DFT-HSE06 predicts that ScInSnAl (P-1) has a unit cell volume of 85.64 Å³, a number of atoms in the cell of 4 and a volume per atom of 21.41 Å³.

DFT-HSE06 predicts that CdNb2O6 (P-3) has a cell volume of 115.2 Å³ and a number of atoms in the cell of 9.

r2SCANh predicts that CuPt-ordered GaAlAs$_2$ has a cell volume V (hexagonal axes, 12 atoms) of 272.2 Å³.

r2SCAN+rVV10 gives PbLaOSe$_2$ (P4/nmm, tetragonal) a cell volume V of 248.9 Å³ and a number of atoms in the cell of 10.

PET-OMat-S (machine-learned potential) predicts that WMn (Pm$\bar{3}$m, cubic) (remark: not the ground state) has a cell volume V (Z = 1) of 27.00 Å³.

DFT-PBEsol predicts that Ti3Pt4 (I4/mmm) has a cell volume (14 atoms) of 217.8 Å³.

DFT-HSE06 predicts that Nb$_4$Co$_4$Ga$_2$BiSb (I$\bar{4}$, tetragonal) has a unit-cell volume of 392.5 Å³, a number of atoms in the cell of 24 and a volume per atom of 16.35 Å³.

PBE+U gives Ba$_2$Eu$_2$As$_2$O (Cmce, orthorhombic) a unit cell volume of 866.6 Å³ and a number of atoms in the cell of 28.

HSEsol predicts that cubic rubidium tetrahydridoborate (F$\bar{4}$3m, cubic) has a conventional cell volume (Z = 4) of 324.5 Å³ and a volume per atom of 13.52 Å³.

DFT-PBEsol predicts that Zr3Ge2SiN8 (Pm) has a volume of the conventional unit cell of 199.5 Å³ and a number of atoms in the cell of 14.

r2SCAN+rVV10 gives HfTi$_2$O (Cmmm, orthorhombic) a unit-cell volume of 115.0 Å³, a number of atoms in the cell of 8 and a volume per atom of 14.37 Å³.

DFT-r2SCAN predicts that V$_3$O$_5$(OH) (Pmn2$_1$, orthorhombic) has a unit-cell volume (20 atoms) of 182.6 Å³.

PET-OMat-S (machine-learned potential) gives LaCu2Sn2 (P4/nmm) a unit cell volume of 217.4 Å³ and a number of atoms in the cell of 10.

DFT-r2SCAN predicts that WMn2B2C (Cmmm) has a unit-cell volume (Z = 2) of 108.8 Å³.

PET-OMat-S (machine-learned potential) predicts that Co3Au3Sn2 (Pmm2) has a unit cell volume (Z = 1) of 132.6 Å³.

rev-vdW-DF2 gives NbWMo$_2$S$_8$ (Pmm2, orthorhombic) a unit cell volume (12 atoms) of 220.4 Å³.

DFT-r2SCAN predicts that Ca$_2$Ge$_7$O$_{16}$ (P$\bar{4}$b2, tetragonal) has a unit cell volume (50 atoms) of 601.5 Å³.

DFT-r2SCAN gives Ti$_3$Nb$_2$Ge$_3$ (C2/m, monoclinic) a conventional cell volume (32 atoms) of 525.4 Å³ and a volume per atom of 16.42 Å³.

PET-OMat-S (machine-learned potential) predicts that NaLaTe2 (R-3m) has a volume of the unit cell (hexagonal axes, Z = 3) of 421.9 Å³ and a volume per atom of 35.16 Å³.

PET-OMAD-S (machine-learned potential) gives Na2Te (Fm-3m) a volume of the conventional unit cell of 381.6 Å³, a number of atoms in the cell of 12 and a volume per atom of 31.80 Å³.

DFT-r2SCAN predicts that Zn$_5$S$_4$Se (Imm2, orthorhombic) has a unit cell volume of 402.9 Å³ and a number of atoms in the cell of 20.

DFT-HSE06 gives NbV$_3$Ni$_4$ (I4mm, tetragonal) a conventional cell volume (16 atoms) of 197.4 Å³.

PBE+U predicts that half-Heusler HfCoSb (F-43m) has a cell volume V of 223.1 Å³ and a number of formula units Z of 4.

DFT-PBEsol gives TiW$_3$ (C2/m, monoclinic) a cell volume V (16 atoms) of 249.5 Å³.